Simulation summary

| Formula | Symmetry | Functional | Incompressibility [GPa] |
|---|---|---|---|
| B2 MnNi | Pm-3m | DFT-r2SCAN | 151 |
| Tm3Ir | Pnma | DFT-r2SCAN | 72 |
| Mg2RhIrO6 | R3 | DFT-r2SCAN | 206 |
| orthorhombic lanthanum titanium trioxide | - | r²SCAN+U | 168 |
| V3Ga2N | P4132 | DFT-r2SCAN | 215 |
| LiCaN4 | P4/mmm | DFT-r2SCAN | 73 |
| CoPd5Si2 | Pmn21 | DFT-r2SCAN | 163 |
| Ti3Co4As4 | Pm | DFT-r2SCAN | 148 |